Simulation summary

formula	symmetry	case	functional	result
tetragonal Cu$_4$Au$_7$Ge	P4/mmm	start: r²SCAN	G0W0@r2SCAN	lifetime of electrons at 2 eV by G0W0 14.3 fs; inelastic mean free path of electrons at 2 eV by G0W0 13.7 nm; lifetime of holes at 2 eV by G0W0 21.3 fs; inelastic mean free path of holes at 2 eV by G0W0 3.4 nm; inelastic mean free path of electrons at 5 eV by G0W0 3.2 nm
CaAgGe2	Pnma	-	G0W0@r2SCAN	lifetime of electrons at 2 eV by G0W0 10.0 fs; inelastic mean free path of electrons at 2 eV by G0W0 4.2 nm; inelastic mean free path of electrons at 5 eV by G0W0 0.8 nm; lifetime of holes at 2 eV by G0W0 6.3 fs; inelastic mean free path of holes at 2 eV by G0W0 2.4 nm
Th4B2C5	C2/m	-	G0W0@r2SCAN	lifetime of electrons at 2 eV by G0W0 7.1 fs; inelastic mean free path of electrons at 2 eV by G0W0 1.9 nm; inelastic mean free path of electrons at 5 eV by G0W0 0.4 nm; lifetime of holes at 2 eV by G0W0 4.1 fs; inelastic mean free path of holes at 2 eV by G0W0 0.9 nm
orthorhombic TaMo	Imma	-	G0W0@r2SCAN	lifetime of electrons at 2 eV by G0W0 15.8 fs; inelastic mean free path of electrons at 2 eV by G0W0 9.3 nm; inelastic mean free path of electrons at 5 eV by G0W0 1.0 nm; lifetime of holes at 2 eV by G0W0 6.4 fs; inelastic mean free path of holes at 2 eV by G0W0 2.2 nm